First-principles data

- AlBAs2 [P-4m2], -0.75% biaxial strain in the (001) plane: PET-MAD-S 1.6 (machine-learned potential) minimum optical phonon frequency ω_min at the Γ point (imaginary modes negative) 90.08 cm⁻¹
- HfZr2O [Cmmm]: DFT-r2SCAN cell volume per atom 17 Å³ per atom
- AgZn2InSe3S [P1]: DFT-HSE06 theoretical Eg^dir 1.57 eV
- PbAlCl5 [C2/c]: r²SCAN+rVV10 cell volume per atom 32 Å³ per atom